First-principles data

compound; symmetry; system; method; remark; result; expt.
TiVCo2Sb2; P-4m2; -; PET-OMat-S (machine-learned potential); -; lowest zone-centre optic mode frequency (negative when imaginary) 92.08 cm-1; -
Sr₄PtO₆; R3̄c; -; DFT (r2SCAN); -; largest principal value of the r2SCAN BTE lattice thermal conductivity tensor at 300 K 4.20 W/m·K; -
BaSrYNbO₆; P1̄; holes; r²SCAN+SOC; -; "thermopower at 600 K for a doping level of 1e+18 cm⁻³ 849 μV K⁻¹; thermopower at 600 K for a doping level of 1e+19 cm⁻³ 651 μV K⁻¹; thermopower at 600 K for a doping level of 1e+20 cm⁻³ 452 μV K⁻¹; thermopower at 600 K for a doping level of 1e+21 cm⁻³ 254 μV K⁻¹"; -
Ca2MgZn3Sn4; P-4m2; -; DFT (r2SCAN); -; "main component V_zz of the EFG tensor at Ca 0.91 ×10²¹ V/m²; quadrupole asymmetry parameter for calcium 0.42; Ca quadrupolar coupling magnitude 0.899 MHz; Ca NQR frequency ν_NQR (highest line) 0.189 MHz; main component V_zz of the EFG tensor at Mg -0.82 ×10²¹ V/m²; quadrupole asymmetry parameter for magnesium 0.00"; -
Rh₄GeSb₃; Pm; -; DFT (r2SCAN); -; "main component V_zz of the EFG tensor at Ge 10.7 ×10²¹ V/m²; quadrupole asymmetry parameter for germanium 0.48; Ge quadrupolar coupling magnitude 50.8 MHz; Ge NQR frequency ν_NQR (highest line) 8.32 MHz"; -
Ca₂Al₂Hf₂O₉; Pbcn; nitrogen on the oxygen site (NO), on the 4c site with fractional coordinates (0, 0.48, 0.25); r²SCAN with HSE06 band edges; -; ZPL energy for electron capture by the 0 charge state 4.35 eV; -
LiEuP₃O₉; P1̄; -; DFT (r2SCAN); -; "E above hull 21 meV/atom; energy of cohesion 5.43 eV atom⁻¹; mass density 3.76 g/cc"; -
CrV₂O₆; P1̄; -; r²SCAN+U shifted to the HSE06 gap; -; "refractive index n (λ → ∞) 2.21; optical permittivity ε_opt 4.89; index of refraction at 589 nm 2.33; double refraction at long wavelengths 0.138; optical birefringence at 589 nm 0.152; Abbe value 10"; -
pyrite-type SiO₂; -; gap: own, wavelength: 193, thickness: 500; r²SCAN with independent particles and r²SCAN0's gap, at long wavelengths; -; "long-wavelength refractive index (IPA) 1.81; long-wavelength birefringence in the independent-particle approximation 0.000"; "SiO2 (amorphous, fused silica glass): refractive index = 1.458 (at 589 nm); SiO2 (quartz, P3121): size of the birefringence = 0.0091 (single crystal, at 589 nm, positive uniaxial)"
In₆N₂P₃As; P3m1; germanium on the phosphorus site (GeP) (site 1 of 3), 1 out of 9; SG4; -; energy of substitution 1.3 eV; -
Sr₂Ru₂O₇; I4₁/amd; -; DFT (PBEsol); -; "density of states within about 0.4 eV of the Fermi energy 0.794 states/eV per atom; spin polarisation of the electronic states near the Fermi level -2.11 %; largest atomic spin magnetic moment 0.051 Bohr magnetons"; -
Cu₂AlBSe₄; I4̄; -; DFT (r2SCAN); -; V/N 19 Å3/atom; -
BaIn(BF4)F2; P1; holes; r²SCAN+SOC; The holes are so heavy that they may hop rather than move in bands, which the calculation assumes; "largest ratio of power factor to scattering time at 300 K 9.8 ×10¹⁰ W/(m K² s); largest ratio of power factor to scattering time at 600 K 19 ×10¹⁰ W/(m K² s); largest ratio of power factor to scattering time at 900 K 23 ×10¹⁰ W/(m K² s)"; -
ZnCdS (Zn content 18.75%)/MgSe heterostructure on InP(001); -; -; HSE06+SOC; -; "CBO (MgSe − Zn₀.₁₈₇₅Cd₀.₈₁₂₅S) 1.127 eV; VBO (Zn₀.₁₈₇₅Cd₀.₈₁₂₅S − MgSe) 0.244 eV; calculated band gap of Zn₀.₁₈₇₅Cd₀.₈₁₂₅S 2.152 eV; calculated band gap of MgSe 3.524 eV"; -
Sc₈OSe₄S₃; R3̄m; -; hybrid DFT (HSE06); -; calculated bandgap 0.0 eV; -
Li₄Ba₃P₄; Immm; -; DFT (r2SCAN); -; heat of formation -1.1 eV atom⁻¹; -
Hf₃Ni₂Zn; P4/mmm; -; DFT (r2SCAN); -; "main component V_zz of the EFG tensor at Ni -0.37 ×10²¹ V/m²; quadrupole asymmetry parameter for nickel 0.00; Ni quadrupolar coupling magnitude 1.43 MHz; Ni NQR frequency ν_NQR (highest line) 0.716 MHz; main component V_zz of the EFG tensor at Zn 0.50 ×10²¹ V/m²; quadrupole asymmetry parameter for zinc 0.00"; -
V₃Mo₂; R3̄m; 3 GPa; DFT (PBEsol); -; lowest zone-centre optic mode frequency (negative when imaginary) 211.6 cm-1; -
HfZrO4; Pc; Mg on Hf's site next to Sc on Hf's site, an ordered alloy; hybrid DFT (HSE06); "the host may rearrange around Mg_Hf–Sc_Hf(+2); another spin is within 0.1 eV"; μ_spin(q = +2) 3 Bohr magnetons; -
Ba₆Sr₄Mg₂Ga₂OsTa₂W₃O₃₀; Immm; -; r²SCAN+U; -; "mass density 7.59 g/cc; formation energy ΔE_cp relative to the most competing phases 59 meV/atom"; -
Nb₂V₂W₃; C2/m; -; DFT (r2SCAN); -; N(E_F) 0.77 per eV per atom; -
Sc4SiN2S; P-6m2; -; DFT (r2SCAN); -; "main component V_zz of the EFG tensor at Si -9.28 ×10²¹ V/m²; quadrupole asymmetry parameter for silicon 0.00; main component V_zz of the EFG tensor at N 0.16 ×10²¹ V/m²; quadrupole asymmetry parameter for nitrogen 0.00; N quadrupolar coupling magnitude 0.081 MHz; N NQR frequency ν_NQR (highest line) 0.061 MHz"; -
Sc6N3S2O; C2/m; -; DFT (PBEsol); -; "polycrystalline longitudinal elastic wave velocity v_l 8.528 km/s; polycrystalline transverse sound velocity 5.089 km/s; elastic-constant Debye temperature T_D 713.4 K"; -
CsScTe2; R-3m; temperature: 900, bands: hse06, carriers: electrons, doping: 19; phonons at Γ and the response to a field (r²SCAN); -; "total (electronic + ionic) dielectric constant passed to AMSET 14.1; effective polar-optical-phonon (POP) energy 21 meV"; -